Calculated properties

Ni2PdCuGe2 [P4mm] / MACE-MPA-0 (machine-learned potential) / conventional cell volume (6 atoms): 81.85 Å³ / volume per atom: 13.64 Å³